Computed values

Calculations on Ba2BiInSeS4 (space group Cmc2_1) with r2SCAN+rVV10 yield a unit cell volume (36 atoms) of 999.0 Å³ and a volume per atom of 27.75 Å³.
With LDA, we obtain for Ti2AuNi3Al2 (space group P-4m2) a cell volume of 104.2 Å³, a number of formula units Z of 1 and a volume per atom of 13.03 Å³.
With r²SCAN, we obtain for Zr5Bi2 (space group C2/c) a unit cell volume of 659.1 Å³ and a number of formula units Z of 4.
With PBE, we obtain for ZrTi2Nb6 (space group P-3m1) a cell volume V (9 atoms) of 165.6 Å³.
With TM, we obtain for WTaCu2 (space group P-6m2) a unit cell volume (4 atoms) of 57.96 Å³.
Calculations on CaMgTl2Al (space group I-4m2) with optPBE-vdW yield a unit cell volume of 264.6 Å³ and a number of formula units Z of 2.
With r²SCAN, we obtain for Fe3Ir5 (space group Cmmm) a unit cell volume of 217.3 Å³ and a number of atoms in the cell of 16.
Calculations on BS (space group P-3m1) with r2SCAN+rVV10 yield a conventional cell volume of 55.68 Å³ and a number of atoms in the cell of 4.
Calculations on ZrGa2Al (space group Fm-3m) with SevenNet-l3i5 (machine-learned potential) yield a cell volume of 289.2 Å³ and a number of atoms in the cell of 16.
Calculations on Ca5Pt2Cd (space group I4/mcm) with r²SCAN yield a volume of the unit cell of 891.2 Å³, a number of formula units Z of 4 and a volume per atom of 27.85 Å³.
With r2SCAN+rVV10, we obtain for YUPo4 (space group Imm2) a unit cell volume (Z = 2) of 400.9 Å³ and a volume per atom of 33.41 Å³.
Calculations on CdI2-type SiS2 (space group P-3m1) with vdW-DF-C09 yield a unit cell volume (Z = 1) of 53.42 Å³.